DFT results

fergusonite LuNbO4 (space group C2/c)
functional: RS-DDH
theoretical electronic band gap: 5.71 eV